First-principles data

At the r2SCAN+rVV10 level, BeHgTe2 (Pmc21, #26) (at 300 K) shows a lattice thermal conductivity within one 100 nm grain (a) of 2.0 W/(m K), a lattice thermal conductivity within one 100 nm grain (b) of 0.89 W/(m K) and a lattice thermal conductivity within one 100 nm grain (c) of 0.95 W/(m K). At the DFT-r2SCAN level, Nb3ZrO6 (R-3, #148) (at 300 K) shows a lattice thermal conductivity within one 100 nm grain (a) of 5.2 W/(m K), a lattice thermal conductivity within one 100 nm grain (b) of 5.2 W/(m K) and a lattice thermal conductivity within one 100 nm grain (c) of 6.2 W/(m K). According to r2SCAN+U, SrMgCrP2O8 (P-1, #2) (at 300 K) has a lattice thermal conductivity within one 100 nm grain (b) of 1.8 W/(m K). At the DFT-r2SCAN level, MoZnN2 (P63/mmc, #194) (at 600 K) shows a lattice thermal conductivity within one 100 nm grain (a) of 7.7 W/(m K), a lattice thermal conductivity within one 100 nm grain (b) of 7.7 W/(m K) and a lattice thermal conductivity within one 100 nm grain (c) of 2.5 W/(m K). According to DFT-r2SCAN, WMg3N3 (Cmcm, #63) (at 300 K) has a lattice thermal conductivity within one 100 nm grain (a) of 6.1 W/(m K), a lattice thermal conductivity within one 100 nm grain (b) of 6.3 W/(m K) and a lattice thermal conductivity within one 100 nm grain (c) of 6.2 W/(m K). At the DFT-r2SCAN level, K2Sb4O11 (C2/m, #12) (at 300 K) shows a lattice thermal conductivity within one 100 nm grain (a) of 0.75 W/(m K), a lattice thermal conductivity within one 100 nm grain (b) of 1.1 W/(m K) and a lattice thermal conductivity within one 100 nm grain (c) of 1.0 W/(m K). According to DFT-r2SCAN, NbSbO4 (Pna21, #33) (at 600 K) has a lattice thermal conductivity within one 100 nm grain (a) of 1.6 W/(m K), a lattice thermal conductivity within one 100 nm grain (b) of 1.2 W/(m K) and a lattice thermal conductivity within one 100 nm grain (c) of 1.5 W/(m K). At the r2SCAN+U level, NaFeF3 (sodium iron trifluoride) (Cmcm, #63) (at 300 K) shows a lattice thermal conductivity within one 100 nm grain (a) of 2.6 W/(m K), a lattice thermal conductivity within one 100 nm grain (b) of 1.6 W/(m K) and a lattice thermal conductivity within one 100 nm grain (c) of 2.6 W/(m K). According to DFT-r2SCAN, RuSr3LiO6 (R-3c, #167) (at 300 K) has a lattice thermal conductivity within one 100 nm grain (a) of 2.4 W/(m K), a lattice thermal conductivity within one 100 nm grain (b) of 2.4 W/(m K) and a lattice thermal conductivity within one 100 nm grain (c) of 2.7 W/(m K). According to r2SCAN+rVV10, Rh2Te2IBr (Cm, #8) (at 600 K) has a lattice thermal conductivity within one 100 nm grain (a) of 0.98 W/(m K), a lattice thermal conductivity within one 100 nm grain (b) of 4.2 W/(m K) and a lattice thermal conductivity within one 100 nm grain (c) of 2.9 W/(m K). At the DFT-r2SCAN level, BeHoKF6 (P21/m, #11) (at 300 K) shows a lattice thermal conductivity within one 100 nm grain (a) of 1.1 W/(m K), a lattice thermal conductivity within one 100 nm grain (b) of 1.5 W/(m K) and a lattice thermal conductivity within one 100 nm grain (c) of 0.89 W/(m K). According to DFT-r2SCAN, NaAlW2O8 (sodium aluminum tungstate) (C2/c, #15) (at 300 K) has a lattice thermal conductivity within one 100 nm grain (a) of 2.3 W/(m K), a lattice thermal conductivity within one 100 nm grain (b) of 1.6 W/(m K) and a lattice thermal conductivity within one 100 nm grain (c) of 0.99 W/(m K).